{"formula": "HfV2Ni4As4", "sg": "Pm", "xc": "r2SCAN meta-GGA", "states at the Fermi level [per eV per atom]": 0.34}
{"formula": "orthorhombic Ir2Zr3Sc", "sg": "Pmc21, orthorhombic", "xc": "r2SCAN meta-GGA", "states at the Fermi level [per eV per atom]": 0.81}
{"formula": "tetragonal Au2PtMn", "sg": "I4/mmm, tetragonal", "xc": "r2SCAN meta-GGA", "states at the Fermi level [per eV per atom]": 0.35}
{"formula": "VNi6Al3", "sg": "P21/m", "xc": "r2SCAN meta-GGA", "states at the Fermi level [per eV per atom]": 0.57}
{"formula": "orthorhombic AlAu3La2", "sg": "Pmm2, orthorhombic", "xc": "r2SCAN meta-GGA", "states at the Fermi level [per eV per atom]": 0.64}
{"formula": "Sr3Mg2In4", "sg": "C2/m", "xc": "r2SCAN meta-GGA", "states at the Fermi level [per eV per atom]": 0.46}
{"formula": "ScMgNiIr", "sg": "F-43m", "xc": "r2SCAN meta-GGA", "states at the Fermi level [per eV per atom]": 0.30}
{"formula": "tetragonal Al4PdTi3", "sg": "P4/mmm, tetragonal", "xc": "r2SCAN meta-GGA", "states at the Fermi level [per eV per atom]": 0.62}
{"formula": "orthorhombic In3Ir2ZrY2", "sg": "Amm2, orthorhombic", "xc": "r2SCAN meta-GGA", "states at the Fermi level [per eV per atom]": 0.53}
{"formula": "tetragonal Mg3ScY2", "sg": "P4/mmm, tetragonal", "xc": "r2SCAN meta-GGA", "states at the Fermi level [per eV per atom]": 0.93}
{"formula": "Rh2PtGa3", "sg": "P-3m1", "xc": "r2SCAN meta-GGA", "states at the Fermi level [per eV per atom]": 0.70}
{"formula": "L21 SnMnRh2", "xc": "r2SCAN meta-GGA", "states at the Fermi level [per eV per atom]": 0.29}